Computed values

1. BaIn2Al2 [I4/mmm, no. 139]: r2SCAN meta-GGA theoretical density 5.23 g/cm^3, decomposition energy (negative if stable) 31 meV/atom, energy of cohesion 3.17 eV atom⁻¹, density of states at the Fermi energy 0.25 per eV per atom
2. Sr2AlO3I [P4/nmm, no. 129]: r2SCAN+rVV10 theoretical density 5.12 g/cm^3, decomposition energy (negative if stable) 32 meV/atom, energy of cohesion 5.47 eV atom⁻¹
3. MgZnCd2Te2Se2 [Cm, no. 8]: r2SCAN meta-GGA theoretical density 5.070 g/cm^3, average distance from each atom to its closest neighbor 2.599 Å, unit-cell parameter a 14.63 Å, length of lattice vector b 4.368 Å, unit-cell parameter c 7.581 Å, cell angle beta (conventional cell) 100.2 deg
4. Ge26As38Se36 glass (at.%): r2SCAN+rVV10 (remark: a learned potential made the glass) mass per unit volume 4.59 g/cm^3
5. Sr2Ag3In [Cm, no. 8]: r2SCAN+rVV10 theoretical density 6.53 g/cm^3, decomposition energy (negative if stable) 31 meV/atom, energy of cohesion 3.00 eV atom⁻¹, density of states at the Fermi energy 0.61 per eV per atom
6. Ni2Pd13 [P-1, no. 2]: r2SCAN meta-GGA theoretical density 11.43 g/cm^3, decomposition energy (negative if stable) 12 meV/atom, energy of cohesion 4.17 eV atom⁻¹, density of states at the Fermi energy 1.05 per eV per atom
7. amorphous Mg56Cu23P21: r2SCAN meta-GGA (remark: a learned potential made the glass) density (d) 3.118 g/cm^3, mean coordination number ⟨r⟩ 10.607, bond length (mean) 2.869 Å, formation energy -0.308 eV atom⁻¹
8. MnIrO4 [Cmmm]: r2SCAN meta-GGA theoretical density 8.56 g/cm^3, decomposition energy (negative if stable) 35 meV/atom, energy of cohesion 5.06 eV atom⁻¹, density of states at the Fermi energy 0.26 per eV per atom
9. LiScO2 [I41/amd, no. 141]: r2SCAN meta-GGA theoretical density 3.44 g/cm^3, decomposition energy (negative if stable) -68 meV/atom, energy of cohesion 6.06 eV atom⁻¹
10. Mg3Ti4O8 [Immm, no. 71]: r2SCAN+U theoretical density 4.24 g/cm^3, decomposition energy (negative if stable) 95 meV/atom, density of states at the Fermi energy 0.08 per eV per atom
11. ZrO2–Al2O3 glass (94.7 mol% ZrO2, 5.3 mol% Al2O3): r2SCAN+rVV10 (remark: a learned potential made the glass) density (d) 5.270 g/cm^3, tensile modulus 126.565 GPa, avg. CN of cations 6.271, bond length (mean) 2.106 Å, formation energy -3.617 eV atom⁻¹
12. GdZnAsO [R-3m, no. 166]: DFT (PBEsol) theoretical density 7.498 g/cm^3, average distance from each atom to its closest neighbor 2.342 Å, unit-cell parameter a 3.950 Å, unit-cell parameter c 30.83 Å, average of the 4 shortest interatomic distances from the Gd site 2.322 Å